Computed values

P6_3/mmc Na3P(0001)/F-43m InP(111)B heterointerface
functional: r2SCAN+rVV10 with HSE06 band edges
valence band step from InP to Na3P: 0.579 eV
conduction band step from InP to Na3P: 0.354 eV